potassium lithium lead sulfide (KLiPbS₂) (C2/m) by r²SCAN+rVV10 → energy above hull 41 meV/atom, cohesive energy 3.47 eV/atom, density 4.05 g/cm³, formation energy with spin-orbit coupling -1.072 eV/atom